Simulation summary

crystal  space group  method  remark  enthalpy of formation [eV per atom]
Sc2AsSe  Pmmn  TPSS  doubtful: it includes the strain energy of another functional's geometry  -1.64
In2MnCuF6  Fm-3m  OFR2  doubtful: it includes the strain energy of another functional's geometry  -1.85
BaSrZr3O8  Cm  DFT-HSE06  -  -3.41
Hf3Ni2Ge3  Cmcm  DFT-r2SCAN  -  -0.74